compound & space group & case & functional & remark & result \\
\hline
monoclinic K2Y2SeS3 & No. 8 & - & DFT (PBEsol) & doubtful: it relaxed to a cell whose proportions differ from the given one's by over 8% & direction-averaged optical dielectric constant 5.101; mean long-wavelength refractive index 2.258 \\
RbLiSnCl6 & P312 & at 4 GPa & r2SCAN+D3(BJ) & - & direction-averaged optical dielectric constant 2.925; mean long-wavelength refractive index 1.710; refractive index difference n_e − n_o -0.044 \\
trigonal NaAgPtF6 & No. 149 & - & r2SCAN+D3(BJ)-ATM & - & direction-averaged optical dielectric constant 2.534; mean long-wavelength refractive index 1.592; refractive index difference n_e − n_o -0.145 \\
orthorhombic KZnAuSe2 & No. 67 & - & DFT (PBEsol) & doubtful & direction-averaged optical dielectric constant 6.566; mean long-wavelength refractive index 2.562 \\
tetragonal Sr2SbBr & No. 141 & - & DFT-LDA & doubtful & direction-averaged optical dielectric constant 7.023; mean long-wavelength refractive index 2.650 \\
RbH2SeI & Pmma & - & r2SCAN+D3(BJ)-ATM & - & direction-averaged optical dielectric constant 2.820; mean long-wavelength refractive index 1.679 \\
tetragonal Al2SSe2 & No. 109 & - & r2SCAN+D4 & - & direction-averaged optical dielectric constant 4.296; mean long-wavelength refractive index 2.073; refractive index difference n_e − n_o -0.025 \\
monoclinic Au2InAlS2Se2 & No. 5 & -3% biaxial strain in the (010) plane, other dimensions held & DFT (PBEsol) & - & direction-averaged optical dielectric constant 9.028; mean long-wavelength refractive index 3.005 \\
triclinic Li6Cl2IBr3 & No. 1 & - & DFT (PBEsol) & - & direction-averaged optical dielectric constant 2.863; mean long-wavelength refractive index 1.692 \\
triclinic Cu2InBTe3Se & No. 1 & - & DFT (PBEsol) & doubtful & direction-averaged optical dielectric constant 13.15; mean long-wavelength refractive index 3.626 \\
hexagonal tungsten dinitride (WN2) & No. 181 & - & r2SCAN+D3(BJ) & - & direction-averaged optical dielectric constant 8.930; mean long-wavelength refractive index 2.988 \\
monoclinic KMgAuSe2 & No. 13 & - & DFT (PBEsol) & - & direction-averaged optical dielectric constant 5.301; mean long-wavelength refractive index 2.302 \\